Simulation summary

orthorhombic Pu2SeS2 (Immm, no. 71)
functional: r²SCAN+rVV10
DOS effective mass m_d* of the conduction band: 16 mₑ
CB effective density of states at 300 K: 1.6e+21 cm⁻³
spacing of the two lowest conduction bands in the spin channel of the CBM: 0.00 eV
m_h: 32 mₑ
m_dh*: 21 mₑ
VB effective density of states at 300 K: 2.4e+21 cm⁻³

tetragonal PtMn3 (P-4m2, no. 115), (001)-oriented surface, terminated by Mn over Mn and, on the other side, terminated by MnPt over Mn
functional: DFT (r2SCAN)
avg. surface energy γ_s: 1.91 J m⁻²
directionally averaged mean tensile surface stress f: 0.7 N/m

orthorhombic CoVHf (Amm2, no. 38)
functional: DFT (r2SCAN)
Fermi-level density of states g(E_F) in the presence of SOC: 0.73 per eV per atom
cohesion energy calculated with SO coupling: 5.30 eV/atom

triclinic SnSc2O5 (P-1, no. 2), treated as non-magnetic
functional: DFT (r2SCAN)
calculated minimum direct energy gap: 3.44 eV

Na2Ru2O7 (C2/m)
functional: DFT (r2SCAN)
DOS effective mass m_d* of the conduction band: 12 mₑ
CB effective density of states at 300 K: 1.1e+21 cm⁻³
spacing of the two lowest conduction bands in the spin channel of the CBM: 0.00 eV
m_h: 6.7 mₑ
m_dh*: 7.1 mₑ
VB effective density of states at 300 K: 4.8e+20 cm⁻³

monoclinic calcium metavanadate (C2/m, no. 12), at a temperature of 300 K
functional: DFT (r2SCAN)
median velocity of phonons carrying heat along the best-conducting direction: 2.9 km s⁻¹
median τ_ph (heat carriers, highest-κ direction): 1.2 ps

monoclinic BiGaAu4 (C2/m, no. 12)
functional: DFT (r2SCAN)
(ρλ)_max (worst transport axis): 29.9 ×10⁻¹⁶ Ω m²

orthorhombic barium hexafluorostannate (Cmme, no. 67)
functional: DFT (r2SCAN)
electron effective mass along [100]: 0.65 mₑ
effective electron mass in the b direction: 0.71 mₑ
c-axis electron effective mass: 0.81 mₑ

CdI2-type silicon(IV) sulfide (P-3m1, no. 164)
functional: B1WC
calculated direct band gap: 2.923 eV
median optical transition energy: 7.520 eV

V2Mo2O11 (C2/m)
functional: r²SCAN+rVV10
atomic volume: 13.2 Å^3/atom

tetragonal AgMnLa2As2O2 (P-4m2, no. 115), at a temperature of 300 K
functional: DFT (r2SCAN)
median velocity of phonons carrying heat along the best-conducting direction: 1.7 km s⁻¹
median τ_ph (heat carriers, highest-κ direction): 5.3 ps

tetragonal AlGaAg2Te4 (I-4, no. 82), vanadium incorporated on the Ga sublattice, defect formation energy minimized over growth conditions
functional: r²SCAN+rVV10 with HSE06 band edges
formation energy (E_F = E_g/2): 0.82 eV

tetragonal TiCaAs (P4/nmm, no. 129)
functional: DFT (r2SCAN)
PDOS(E_F) of calcium 3d orbitals per eV per atom of Ca: 0.063
PDOS(E_F) of titanium 3d orbitals per eV per atom of Ti: 0.28
PDOS(E_F) of arsenic 4s orbitals per eV per atom of As: 0.001
PDOS(E_F) of arsenic 4p orbitals per eV per atom of As: 0.013

tetragonal Au3Sc2Y (P4/mmm, no. 123)
functional: DFT (r2SCAN)
DOS near E_F (about ±0.2 eV): 0.613 states/eV per atom

Cu2ZnSiTeS3 (Cm)
functional: DFT (r2SCAN)
largest component of the Pockels tensor: 3.61 pm/V
maximum n³r: 81.7 pm/V
max. EO figure of merit n³r/ε_r (ε_r parallel to the field): 8.13 pm/V

PaFe2B6 (Immm)
functional: DFT (r2SCAN)
free-carrier plasma energy without interband screening: 2.81 eV
lowest principal unscreened plasma frequency: 2.72 eV
lowest plasmon energy: 21.85 eV
solar absorptivity of the opaque material: 45 %
daylight transmission at 10 nm thickness: 20 %
width of the hyperbolic frequency range: 0.00 eV

rhombohedral Zr2Mg3 (R-3m, no. 166)
functional: DFT (r2SCAN)
atomic volume: 22.4 Å^3/atom

orthorhombic ordered MgTe0.75S0.25 (Pmm2, no. 25)
functional: r²SCAN+rVV10
electric field gradient (EFG) V_zz at sulfur nuclei: 2.34 ×10²¹ V/m²
(V_xx − V_yy)/V_zz at the S site: 0.95
magnitude of e²qQ/h at the S site: 3.92 MHz
highest pure quadrupole resonance frequency of sulfur: 2.24 MHz

CaLaPdSi3 (Fmmm)
functional: DFT (r2SCAN)
reflectance at 450 nm: 44 %
reflectance at 550 nm: 48 %
reflectance at 633 nm: 45 %
reflectance at 650 nm: 45 %

Ba2CaAl2As4 (C2/m), Ba vacancy
functional: r²SCAN+rVV10 with HSE06 band edges
acceptor ionization energy (0/-): 0.04 eV
(0/-) thermodynamic transition level below the conduction band edge: 0.80 eV
(-/2-) thermodynamic transition level above the valence band edge: 0.14 eV
(-/2-) thermodynamic transition level below the conduction band edge: 0.70 eV

CaC2N2S2 (C2/c), Y substituting for Ca, 25% Y
functional: BEEF-vdW
highest spin magnetic moment among all atomic sites: 0.318 μB

orthorhombic Ir3Ba2 (Cmce, no. 64)
functional: DFT (r2SCAN)
remark: metallic, and in good metals electrons carry most of the heat
ratio of bulk to shear moduli (K/G): 2.80
compressional wave velocity: 3.18 km s⁻¹
transverse acoustic velocity: 1.56 km s⁻¹
Debye-averaged speed of sound: 1.76 km s⁻¹
Debye temperature: 179 K
minimum lattice thermal conductivity κ_min: 0.41 W/(m K)

tetragonal cadmium diarsenide (I4122, no. 98), at a temperature of 300 K
functional: r²SCAN+rVV10
3rd-order/2nd-order force ratio in percent for thermal displacements with classical statistics: 17
four-phonon scattering as a percentage of all scattering of heat-carrying phonons: 12
percentage of κ_lat carried by phonon coherences: 3

rhombohedral aluminium monoselenide (R3m, no. 160)
functional: r²SCAN+rVV10
occupation n_3p per Al atom: 1.8
occupation n_4p per Se atom: 4.5
Se 4p-band center vs. VBM (occupied states): -3.28 eV